Ca2AuN (space group Cmcm); r2SCAN+rVV10; E_f: -0.93 eV/atom